r2SCAN run on Cu4FeGe2S8Zn (Amm2) finished: cell volume per atom = 18.5 Å³ per atom
PBEsol run on Co2IrNb (Amm2), under uniaxial strain of -1% in the [010] direction finished: cell volume per atom = 12.7 Å³ per atom
r2SCAN run on YTa2Ge2 (I4/mmm) finished: cell volume per atom = 19.4 Å³ per atom
r2SCAN+D4 run on BaO3Sr2 (Immm), Immm-ordered finished: cell volume per atom = 18.4 Å³ per atom
r2SCAN+U run on Li2Co3MnO8 (C2/m) finished: cell volume per atom = 9.2 Å³ per atom
r2SCAN-L run on Fe4Si3Zr (P4/mmm) finished: cell volume per atom = 11.6 Å³ per atom
MACE-MPA-0 (machine-learned potential) run on Al5Au3 (Pmmm) finished: cell volume per atom = 16.4 Å³ per atom
r2SCAN+SOC run on ordered Ba0.5Ca0.5AgAs (P-3m1), biaxially strained by -2% in the (11-20) plane finished: cell volume per atom = 24.1 Å³ per atom